Calculated properties

ordered Mg0.5Zn0.5Se [No. 33], vacant Zn site; r2SCAN+rVV10 with HSE06 band edges (remark: further charges may be stable); number of singly occupied orbitals in the +2 charge state 0.00; number of singly occupied orbitals in the -1 charge state 1; number of singly occupied orbitals in the -2 charge state 0.00
cubic Sc2O3 [No. 206], substitutional Al impurity at the Sc site, at (0, 0, 0), Wyckoff 8a; r2SCAN with HSE06 band edges; number of singly occupied orbitals in the +1 charge state 1; number of singly occupied orbitals in the 0 charge state 0.00
Ba2Zr7O16 [R-3], Nb on Zr's site, site 3a at 0 0 0; r2SCAN with HSE06 band edges; number of singly occupied orbitals in the +1 charge state 0.00; number of singly occupied orbitals in the 0 charge state 1; number of singly occupied orbitals in the -1 charge state 2; number of singly occupied orbitals in the -2 charge state 3
Hf2TiS6 [No. 12], substitutional F impurity at the S site, lattice site 4i, frac. coords [0.37, 0, 0.98]; r2SCAN+rVV10 with HSE06 band edges (remark: further charges may be stable); number of singly occupied orbitals in the +1 charge state 0.00; number of singly occupied orbitals in the 0 charge state 1
Zn3O(SO4)2 [P21/m], Zn vacancy, site 2e at 0.37 0.25 0.26; r2SCAN with HSE06 band edges (remark: further charges may be stable); number of singly occupied orbitals in the -1 charge state 1; number of singly occupied orbitals in the -2 charge state 0.00
Y2Mo4O15 [No. 14], H at an interstitial site; r2SCAN with HSE06 band edges (remark: further charges may be stable); number of singly occupied orbitals in the +1 charge state 0.00; number of singly occupied orbitals in the 0 charge state 1
Al7BN8 [No. 8], substitutional Be impurity at the B site; r2SCAN with HSE06 band edges (remark: further charges may be stable); number of singly occupied orbitals in the 0 charge state 1; number of singly occupied orbitals in the -1 charge state 0.00
karrooite (MgTi2O5), substitutional Nb impurity at the Ti site; r2SCAN with HSE06 band edges (remark: further charges may be stable); number of singly occupied orbitals in the +1 charge state 0.00; number of singly occupied orbitals in the 0 charge state 1
ordered ZnSe0.2S0.8 [No. 119], vacant S site, Wyckoff position 4f (0, 0.5, 0.65); r2SCAN with HSE06 band edges; number of singly occupied orbitals in the +2 charge state 0.00; number of singly occupied orbitals in the 0 charge state 0.00; number of singly occupied orbitals in the -1 charge state 1; number of singly occupied orbitals in the -2 charge state 0.00
VO(PO4) [P4/n], W on V's site; r2SCAN+rVV10 with HSE06 band edges (remark: further charges may be stable); number of singly occupied orbitals in the +1 charge state 0.00; number of singly occupied orbitals in the 0 charge state 1
Cs2I4O11 [P21/c], Na on Cs's site, site 4e at 0.12 0.25 0.06; r2SCAN with HSE06 band edges; number of singly occupied orbitals in the +4 charge state 2; number of singly occupied orbitals in the 0 charge state 0.00; number of singly occupied orbitals in the -2 charge state 0.00
InAlTe3 [No. 9], interstitial Te; r2SCAN+rVV10 with HSE06 band edges; number of singly occupied orbitals in the +2 charge state 0.00; number of singly occupied orbitals in the +1 charge state 1; number of singly occupied orbitals in the 0 charge state 0.00; number of singly occupied orbitals in the -2 charge state 0.00
Li6Nb2O7 [P-1], O vacancy, site 2i at 0.0 0.48 0.23; r2SCAN with HSE06 band edges (remark: further charges may be stable; By its imaginary polar vibration the perfect crystal would distort at 0 K, and these numbers are for the undistorted form); number of singly occupied orbitals in the +2 charge state 0.00; number of singly occupied orbitals in the 0 charge state 0.00; number of singly occupied orbitals in the -1 charge state 1
SrSnTeO6 [No. 149], substitutional Li impurity at the Sr site; r2SCAN with HSE06 band edges (remark: further charges may be stable); number of singly occupied orbitals in the 0 charge state 1; number of singly occupied orbitals in the -1 charge state 0.00
(H3O)LiSO4 [No. 33], substitutional N impurity at the O site, at (0.01, 0.3, 0.47), Wyckoff 4a; r2SCAN with HSE06 band edges; number of singly occupied orbitals in the +1 charge state 0.00; number of singly occupied orbitals in the 0 charge state 1; number of singly occupied orbitals in the -1 charge state 0.00
BaInGaF6 [P3m1], Ba on In's site; r2SCAN with HSE06 band edges; number of singly occupied orbitals in the +1 charge state 0.00; number of singly occupied orbitals in the 0 charge state 1; number of singly occupied orbitals in the -1 charge state 0.00
NaLaGa4S8 [No. 70], substitutional N impurity at the S site, 32h site at (0.0, 0.34, 0.5); r2SCAN with HSE06 band edges; number of singly occupied orbitals in the 0 charge state 1; number of singly occupied orbitals in the -1 charge state 0.00
chalcopyrite CdSnP2 [I-42d], interstitial P; r2SCAN+rVV10 with HSE06 band edges; number of singly occupied orbitals in the +1 charge state 0.00; number of singly occupied orbitals in the 0 charge state 1; number of singly occupied orbitals in the -1 charge state 0.00
PtI3 [No. 15], vacant I site, crystallographic site 8f, atomic coordinates (0.13, 0.43, 0.14); r2SCAN+rVV10 with HSE06 band edges; number of singly occupied orbitals in the +1 charge state 0.00; number of singly occupied orbitals in the 0 charge state 1; number of singly occupied orbitals in the -1 charge state 0.00
chalcopyrite MgSiP2, substitutional vanadium impurity at the Mg site; r2SCAN with HSE06 band edges; number of singly occupied orbitals in the +1 charge state 2; number of singly occupied orbitals in the 0 charge state 3
Hf2ON2 [No. 139], substitutional C impurity at the N site; r2SCAN with HSE06 band edges; number of singly occupied orbitals in the +2 charge state 3; number of singly occupied orbitals in the +1 charge state 2; number of singly occupied orbitals in the 0 charge state 1; number of singly occupied orbitals in the -1 charge state 0.00
AgInW2O8 [No. 13], substitutional N impurity at the O site, 4g (0.38, 0.12, 0.9); r2SCAN with HSE06 band edges; number of singly occupied orbitals in the +1 charge state 0.00; number of singly occupied orbitals in the 0 charge state 1; number of singly occupied orbitals in the -1 charge state 0.00
Si2ON2 [No. 36], interstitial Si; r2SCAN with HSE06 band edges; number of singly occupied orbitals in the +3 charge state 1; number of singly occupied orbitals in the +2 charge state 0.00; number of singly occupied orbitals in the +1 charge state 1; number of singly occupied orbitals in the 0 charge state 0.00; number of singly occupied orbitals in the -1 charge state 1; number of singly occupied orbitals in the -2 charge state 0.00
ThNI [No. 129], substitutional Mn impurity at the Th site; r2SCAN+rVV10 with HSE06 band edges (remark: further charges may be stable); number of singly occupied orbitals in the +1 charge state 2; number of singly occupied orbitals in the 0 charge state 3; number of singly occupied orbitals in the -1 charge state 4; number of singly occupied orbitals in the -2 charge state 5
MoSeS [No. 187], vacant Mo site, Wyckoff position 1d (1/3, 2/3, 0.5); r2SCAN+rVV10 with HSE06 band edges; number of singly occupied orbitals in the +1 charge state 1
As2SeS2 [No. 14], vacant Se site; r2SCAN+rVV10 with HSE06 band edges (remark: further charges may be stable); number of singly occupied orbitals in the +2 charge state 0.00; number of singly occupied orbitals in the 0 charge state 0.00; number of singly occupied orbitals in the -1 charge state 1
Ag2SnSe2S [No. 36], substitutional N impurity at the Se site; r2SCAN+rVV10 with HSE06 band edges (remark: further charges may be stable); number of singly occupied orbitals in the 0 charge state 1; number of singly occupied orbitals in the -1 charge state 0.00
Y(CN2)F [No. 11], vacant N site, 2e Wyckoff site, (x, y, z) = (0.56, 0.25, 0.78); r2SCAN with HSE06 band edges (remark: further charges may be stable); number of singly occupied orbitals in the +1 charge state 0.00; number of singly occupied orbitals in the 0 charge state 1; number of singly occupied orbitals in the -1 charge state 2
MgCN2 [P63/mmc], Si on N's site; r2SCAN with HSE06 band edges (remark: further charges may be stable); number of singly occupied orbitals in the +3 charge state 0.00; number of singly occupied orbitals in the +1 charge state 0.00; number of singly occupied orbitals in the 0 charge state 1; number of singly occupied orbitals in the -1 charge state 0.00
CuZn3InS5 [P1], Sn on In's site, site 1a at 1.0 0.6 0.2; r2SCAN with HSE06 band edges; number of singly occupied orbitals in the +1 charge state 0.00; number of singly occupied orbitals in the 0 charge state 1; number of singly occupied orbitals in the -1 charge state 0.00
γ-TeO2 [P212121], Sn on Te's site; r2SCAN with HSE06 band edges (remark: further charges may be stable); number of singly occupied orbitals in the 0 charge state 0.00; number of singly occupied orbitals in the -1 charge state 1; number of singly occupied orbitals in the -2 charge state 0.00
Pb2ZrTiO6 [No. 99], substitutional N impurity at the O site, Wyckoff position 4d (0.26, 0.26, 0.35); r2SCAN with HSE06 band edges; number of singly occupied orbitals in the +2 charge state 1; number of singly occupied orbitals in the +1 charge state 0.00; number of singly occupied orbitals in the -1 charge state 0.00